DFT results

[HSE (33% exact exchange) defect energies in mass action] crystal of GaAs with beryllium doping of 10^19.7 per cm³, thermally annealed at 400 °C following 900 °C growth at anion share 0.7 under hydrogen at 10^−1 bar (remark: in holes, at the solubility limit): log10 of the doping limit per cm³ = 19.91